Computed values

Calculations on free holes in monoclinic Ga2Ge2O7 [C2/m, No. 12] with r2SCAN+SOC yield a thermoelectric power (TEP) at 900 K with doping of 1e+18 per cubic centimetre of 862 μV K⁻¹, a thermoelectric power (TEP) at 900 K with doping of 1e+19 per cubic centimetre of 664 μV K⁻¹, a thermoelectric power (TEP) at 900 K with doping of 1e+20 per cubic centimetre of 466 μV K⁻¹ and a thermoelectric power (TEP) at 900 K with doping of 1e+21 per cubic centimetre of 269 μV K⁻¹.
Calculations on LuPd(100) covered by CrB4(101) with r2SCAN+rVV10 yield a work of separation of 3.34 J m-2, a shortest interfacial contact distance of 2.49 Å and a work function difference (CrB4 minus LuPd) of 1.65 eV.
With r2SCAN, we obtain for rhombohedral LaCo2Cu [R-3m, No. 166] a magnetization M of 0.00 Bohr magnetons per atom.
With r2SCAN, we obtain for tetragonal MnNi2Ga3 [P4/mmm, No. 123] a shear modulus G of 56.4 GPa, an elastic modulus of 149 GPa, a Poisson coefficient of 0.32, a mass density of 8.36 g/cm³, a modulus of hydrostatic compression of 137 GPa and an A^U of 1.9.
Calculations on CuAlSe2(110) grown on AlInP2(112) [zincblende (110)], coincidence cell 2 with r2SCAN+rVV10 (remark: not checked against measurements) yield a VBO (CuAlSe2 relative to AlInP2) of 0.39 eV and a CBO (CuAlSe2 relative to AlInP2) of 0.11 eV.
Calculations on Ba2In3Bi4 [Cmce] with r2SCAN+rVV10 yield a Ba 5d partial density of states at the Fermi level per eV per Ba atom of 0.30, an In 5s partial density of states at the Fermi level per eV per In atom of 0.22, an In 5p partial density of states at the Fermi level per eV per In atom of 0.23, a Bi 6s partial density of states at the Fermi level per eV per Bi atom of 0.046 and a Bi 6p partial density of states at the Fermi level per eV per Bi atom of 0.38.
Calculations on cubic NaBa4Sb3O12 [Im-3m, No. 229] with r2SCAN shifted to the HSE06 gap yield a refractive index in the long-wavelength limit of 1.95, an ε_inf of 3.79, an index of refraction at 589 nm of 1.98, an Abbe number (νd) of 35, an E_onset (direct absorption, α = 1/μm) of 4.07 eV and a calculated energy difference ΔE (absorption onset minus band gap) of 0.48 eV.
With r2SCAN, we obtain for tetragonal ZnZr8N4 [I4/m, No. 87] a ρλ figure of merit along the worst transport axis of 40.5 ×10⁻¹⁶ Ω m².